First-principles data

According to DFT (r2SCAN), NbPdGe (space group Pnma) has a volume of the conventional unit cell of 190.4 Å³ and a number of atoms in the cell of 12.

At the r2SCAN+rVV10 level, RbFeBr3 (space group P63/mmc) shows a volume of the conventional unit cell of 291.1 Å³ and a number of atoms in the cell of 10.

At the DFT-PBEsol level, Lu2GeMoO8 (space group I-4) shows a unit cell volume of 271.8 Å³ and a number of formula units Z of 2.

According to hybrid DFT (HSE06), Cd3SSe2 (space group P63mc) has a unit-cell volume (12 atoms) of 333.7 Å³.

According to rev-vdW-DF2, Na2ZnGe2S6 (space group Cc) has a unit cell volume of 1018 Å³, a number of formula units Z of 4 and a volume per atom of 23.14 Å³.

According to rVV10, MoTe2 (space group P-6m2) has a volume of the unit cell (Z = 3) of 246.0 Å³ and a volume per atom of 27.33 Å³.

At the DFT (r2SCAN) level, Pt5InP (space group P4/mmm) shows a unit-cell volume of 110.3 Å³ and a number of atoms in the cell of 7.

According to DFT-PBE, hexagonal Pd2Ge (space group P-62m) has a unit cell volume (Z = 3) of 139.0 Å³ and a volume per atom of 15.44 Å³.

At the r2SCAN+rVV10 level, TlCeI4 (space group C2/m) shows a cell volume of 544.3 Å³ and a number of formula units Z of 2.

According to r2SCAN+D3(BJ), HfBr4 (hafnium(IV) bromide) (space group P-43m) (remark: doubtful) has a cell volume (Z = 1) of 186.0 Å³ and a volume per atom of 37.19 Å³.

According to PET-MAD-S 1.6 (machine-learned potential), Ge3Si (space group P-6m2) has a unit cell volume of 177.2 Å³ and a number of formula units Z of 2.

At the PET-OMat-S (machine-learned potential) level, InAl2BSb4 (space group P-4m2) shows a cell volume V of 227.6 Å³ and a number of atoms in the cell of 8.

At the vdW-DF-cx level, Ga2SnBi2 (space group I4/mmm) shows a cell volume of 267.3 Å³, a number of atoms in the cell of 10 and a volume per atom of 26.73 Å³.

At the EAM (force field) level, Pd6FeCoAg4 (space group I4/mmm) (remark: not the ground state) shows a cell volume V (24 atoms) of 357.9 Å³.

According to DFT-PBEsol, Cu2SiS3 (space group Imm2) has a volume of the conventional unit cell (12 atoms) of 204.9 Å³.

According to DFT-PBEsol, Rb2CrF6 (space group Fm-3m) has a unit-cell volume of 607.4 Å³, a number of atoms in the cell of 36 and a volume per atom of 16.87 Å³.

At the PBE+U level, Fe2SiO5 (space group Cmc21) shows a cell volume V (Z = 4) of 345.6 Å³ and a volume per atom of 10.80 Å³.

According to DFT (r2SCAN), Nb2VMo2ReAl2 (space group C2) has a unit cell volume of 246.4 Å³ and a number of atoms in the cell of 16.

At the PBEsol+D3(BJ) level, Rb4ClBr3 (space group Pm-3m) shows a volume of the conventional unit cell of 295.7 Å³, a number of formula units Z of 1 and a volume per atom of 36.96 Å³.

At the DFT-PBEsol level, SnHg4S5 (space group P3m1) shows a unit cell volume (Z = 2) of 532.5 Å³.

According to DFT (r2SCAN), CaYSn6 (space group Fm-3m) has a unit cell volume of 838.7 Å³ and a number of formula units Z of 4.

At the DFT (r2SCAN) level, Sc2Mg3Co3 (space group P-3m1) shows a volume of the conventional unit cell of 701.6 Å³, a number of atoms in the cell of 40 and a volume per atom of 17.54 Å³.

According to revPBE, TiO2 (space group C2221) has a volume of the conventional unit cell of 598.0 Å³, a number of atoms in the cell of 24 and a volume per atom of 24.92 Å³.

At the DFT (r2SCAN) level, Sr5CaHfO8 (space group Immm) shows a unit cell volume (Z = 2) of 507.6 Å³ and a volume per atom of 16.92 Å³.

At the DFT (r2SCAN) level, rock-salt tin(II) sulfide shows a cell volume (Z = 4) of 196.1 Å³.

At the PET-OMAD-S (machine-learned potential) level, MoPd (space group Pmma) shows a unit cell volume (Z = 2) of 58.77 Å³.

According to DFT (r2SCAN), SrCaF4 (space group P4/mmm) has a conventional cell volume of 88.68 Å³ and a number of atoms in the cell of 6.

According to hybrid DFT (HSE06), RbMoBr6 (space group R-3m) has a volume of the conventional unit cell (hexagonal axes, 24 atoms) of 863.8 Å³.

According to PET-OMAD-S (machine-learned potential), MgSnZn2Te4 (space group I-4) has a unit cell volume (Z = 2) of 528.5 Å³ and a volume per atom of 33.03 Å³.

At the DFT (LDA) level, SnCdO2 (space group P4mm) shows a unit cell volume of 64.22 Å³ and a number of atoms in the cell of 4.

According to DFT-PBEsol, MoW3NiSi7 (space group Pmm2) has a unit cell volume (12 atoms) of 179.9 Å³ and a volume per atom of 14.99 Å³.

At the DFT (r2SCAN) level, Cu2MnAl Heusler alloy (space group Fm-3m) shows a volume of the conventional unit cell (16 atoms) of 206.1 Å³ and a volume per atom of 12.88 Å³.